Simulation summary

crystal; space group; theory; heat capacity at constant volume (50 K) [J/(mol K)]; heat capacity at constant volume (100 K) [J/(mol K)]; heat capacity at constant volume (200 K) [J/(mol K)]; heat capacity at constant volume (298 K) [J/(mol K)]; heat capacity at constant volume (600 K) [J/(mol K)]; heat capacity at constant volume (1000 K) [J/(mol K)]; experiment
Na2CoGeO4; No. 31; r2SCAN+U; 25.6; 68.8; 127.2; 156.0; 185.6; 194.4; -
Hf2NbC3; P-3m1; r2SCAN meta-GGA; 17.4; 48.6; 87.6; 112.2; 138.0; 145.2; -
Nb-V-Al compound NbV2Al; No. 225; r2SCAN meta-GGA; 11.2; 44.4; 78.8; 89.2; 97.2; 98.8; -
ZnMnO2; I-42d; r2SCAN+U; 16.8; 37.2; 66.0; 80.8; 94.4; 97.6; -
Cs2Al2As2O7; No. 44; r2SCAN meta-GGA; 79; 133; 200; 243; 296; 313; -
RbHoSe2 (rubidium holmium selenide); No. 166; r2SCAN+rVV10; 46.4; 79.2; 93.6; 97.2; 99.2; 99.6; -
SmCrO4 (samarium chromium oxide); No. 98; r2SCAN+U; 19.2; 53.4; 93.0; 112.8; 136.8; 144.6; -
SrH4P2O6; No. 2; r2SCAN+rVV10; 38; 86; 136; 173; 242; 280; -
C11b Zr2Pd; -; r2SCAN meta-GGA; 29.7; 54.9; 68.7; 72.0; 74.1; 74.7; -
Fe14O15 (iron oxide); No. 2; r2SCAN+U; 72; 249; 493; 600; 687; 710; -
Cd2TeSe; No. 115; r2SCAN+rVV10; 48.8; 78.4; 93.6; 96.8; 99.2; 99.6; -
rankinite (Ca3Si2O7); -; r2SCAN meta-GGA; 26; 86; 167; 211; 268; 287; heat capacity 51.24 cal/(mol K) (298 K)